First-principles data

| formula | theory | remark | result |
|---|---|---|---|
| TiW(100) [bcc (100)]/TiO2(100) (P4_2/mnm) | r²SCAN+rVV10 | this method failed a lab check: work of separation | work of separation 2.28 J m-2 |
| R-3m PtCoO2(01-12) on P21/c HfO2(11-1) | r²SCAN+rVV10 | this method failed a lab check: work of separation | work of separation 1.72 J m-2 |
| Nb5Se4(110)/NiAs(10-10) | r²SCAN+rVV10 | - | work of separation 0.99 J m-2; shortest interatomic distance across the interface 2.59 Å; work function difference (film minus the substrate) -1.38 eV |
| hexagonal BN(0001)/CuGaS2(101) | r²SCAN+rVV10 | - | work of separation 0.268 J m-2; shortest interatomic distance across the interface 3.12 Å; interface dipole barrier -0.255 eV |
| Au(111)/BaAg2(011) | r²SCAN+rVV10 | - | work of separation 1.73 J m-2; shortest interatomic distance across the interface 2.78 Å; work function difference (film minus the substrate) 2.95 eV |
| F-43m YNiBi(100) on P4/nmm BiOI(001) | r²SCAN+rVV10 | - | work of separation 0.70 J m-2; shortest interatomic distance across the interface 2.64 Å |
| Y2GeO5(20-1)/AlAs(110) | r²SCAN+rVV10 | - | work of separation 1.12 J m-2; shortest interatomic distance across the interface 1.72 Å; interface dipole barrier -1.06 eV |
| Cr2O3(01-12)/rhombohedral Ga2O3(01-12), lattice match 2 | r²SCAN+rVV10 | - | work of separation 3.60 J m-2; shortest interatomic distance across the interface 1.93 Å; interface dipole barrier -0.472 eV |
| BaBr2(100)/InSe(0001) (P6_3/mmc) | r²SCAN+rVV10 | - | work of separation 0.17 J m-2; shortest interatomic distance across the interface 3.47 Å; interface dipole barrier 0.02 eV |
| TiAlN2(001) [rock salt (100)]/RuGa2(111) | r²SCAN+rVV10 | this method failed a lab check: work of separation | work of separation 1.85 J m-2 |
| Ag(111)/Ag2SO4(001) | r²SCAN+rVV10 | this method failed a lab check: work of separation | work of separation 1.14 J m-2 |
| FeCo(110)/Ag2SO4(011) | r²SCAN+rVV10 | this method failed a lab check: work of separation | work of separation 1.74 J m-2 |